Simulation summary

At the SevenNet-0 (machine-learned potential) level, Mg2La3C (space group P2/m) shows a unit cell volume (Z = 1) of 170.2 Å³.
According to DFT-r2SCAN, Zr2ULa3N6 (space group C2/m, No. 12) has a volume of the conventional unit cell (24 atoms) of 361.9 Å³.
At the DFT-r2SCAN level, Ga3AgSr2Ge4 (space group P-4m2, No. 115) shows a unit cell volume (Z = 1) of 216.9 Å³ and a volume per atom of 21.69 Å³.
At the DFT-PBE level, hexagonal delafossite ScCuO2 shows a cell volume of 104.2 Å³ and a number of atoms in the cell of 8.
According to r2SCAN+rVV10, ThSr2C6 (space group P21/c, No. 14) has a conventional cell volume of 640.1 Å³ and a number of formula units Z of 4.
At the DFT-r2SCAN level, VHgAgO4 (space group Cmcm, No. 63) shows a volume of the unit cell (Z = 4) of 409.1 Å³ and a volume per atom of 14.61 Å³.
At the DFT-r2SCAN level, NiRbCsAs2 (space group Cmcm, No. 63) shows a volume of the unit cell of 604.8 Å³, a number of formula units Z of 4 and a volume per atom of 30.24 Å³.
According to DFT-r2SCAN, AgSr2Sb (space group R-3m, No. 166) has a volume of the conventional unit cell (hexagonal axes, 12 atoms) of 375.6 Å³.